According to DFT-r2SCAN, tetragonal HfZr3Pd2 (space group P4mm) has a unit cell volume of 119.0 Å³ and a number of formula units Z of 1.